Calculated properties

formula; space group; theory; result
Sc3GeSe2; Immm; DFT (r2SCAN); magnetic moment per formula unit 0.00 μB
LiScIrGe; F-43m; DFT-PBEsol; magnetic moment 0.00 μB per formula unit
Cu2GeSe3; Cm; DFT (r2SCAN); total magnetic moment per formula unit 0.00 μB
Sn5S6; C2/m; DFT (r2SCAN); total magnetic moment per formula unit 0.00 μB
TaGa2; Cmmm; optB86b-vdW; net moment 0.00 μB/formula unit
K2Fe(CO3)2; C2/m; r2SCAN+U; magnetic moment 0.00 μB/formula unit
Sr2NpPd6; P-3m1; DFT-PBE; magnetic moment per formula unit 0.00 μB
Al2TeSe2; I4_1md; r2SCAN+rVV10; magnetic moment 0.00 μB/formula unit